- CuBiCaS₃ (P2₁/m): r²SCAN shifted to the HSE06 gap index of refraction at 18° to the a-axis for a wavelength of 589 nm 3.01, n_b(589 nm) 3.05, refractive index at 589 nm at 29° to the c axis 3.18
- scandium(III) iodide (R3̄): r²SCAN+rVV10 shifted to the HSE06 gap real part of the refractive index at 589 nm with the electric field perpendicular to c 2.43, refractive index along the c axis at 589 nm 2.34
- NbSrRb₅P₄ (Cc): r²SCAN+rVV10 shifted to the HSE06 gap n_b(589 nm) 2.88, index of refraction at 45° to the a-axis for a wavelength of 589 nm 2.95, refractive index at 589 nm at 41° to the c axis 3.01
- C₇H₆N₄Zn (C2/c): r²SCAN+rVV10 shifted to the HSE06 gap n_b(589 nm) 1.62, refractive index at 589 nm at 55° to the c axis 1.66, index of refraction at 27° to the a-axis for a wavelength of 589 nm 1.81